Calculated properties

compound	space group	method	result
Th2Te5	Cmcm	r2SCAN+D4	cell volume (28 atoms) 893.2 Å³
SnPbO3	R3c	PET-OMat-S (machine-learned potential)	conventional cell volume (hexagonal axes) 425.9 Å³; number of atoms in the cell 30